Ga2GeTe [I-42d] was studied in r2SCAN+D3(BJ), where its cell volume (16 atoms) equals 417.7 Å³.